DFT results

crystal & space group & theory & result \\
\hline
Cu$_6$F$_{11}$MgO & #1 & r²SCAN+U & volume of the conventional unit cell (Z = 1) 232.0 Å³ \\
AsBiNbTa & #25 & WC & volume of the unit cell (8 atoms) 159.2 Å³ \\
beta-tantalum & #136 & EAM (force field) & conventional cell volume (30 atoms) 547.5 Å³ \\
Bi$_2$Co$_3$S$_2$ & #12 & DFT (PBE) & unit cell volume 516.2 Å³; number of formula units Z 4 \\